Calculated properties

Within r2SCAN, Ti3Ta3Sn2 in R32 is found to have a unit cell volume (hexagonal axes) of 437.0 Å³ and a number of atoms in the cell of 24.
Ba2Sb2Te3 in R-3m was studied in r2SCAN+rVV10, where its unit-cell volume (hexagonal axes) equals 907.0 Å³, its number of formula units Z equals 3 and its volume per atom equals 43.19 Å³.
Within r2SCAN, orthorhombic potassium monouranate in No. 65 is found to have a cell volume (Z = 2) of 298.8 Å³.
ZrNi2Cu3 in P6/mmm was studied in LDA, where its unit cell volume equals 75.27 Å³ and its number of formula units Z equals 1.
cubic TiW in No. 221 was studied in PBEsol, where its unit cell volume (Z = 1) equals 30.96 Å³ and its volume per atom equals 15.48 Å³.
Within PBE, YSbTeSe in R3m is found to have a cell volume V (hexagonal axes) of 364.6 Å³ and a number of atoms in the cell of 12.
Within PBEsol, Cu2ZnSnS4 in Pmc21 is found to have a volume of the conventional unit cell of 313.2 Å³ and a number of atoms in the cell of 16.
Within MACE-MPA-0 (machine-learned potential), hexagonal Ru2PdIrSi2 in No. 187 is found to have a unit-cell volume of 81.36 Å³ and a number of atoms in the cell of 6.